Calculated properties

orthorhombic Sc3S (space group Cmcm, #63), +3% uniaxial strain along [010]; DFT (r2SCAN); largest Sc–ligand distance in the first coordination shell: 2.791 Å; mean ε_trans: -0.610 %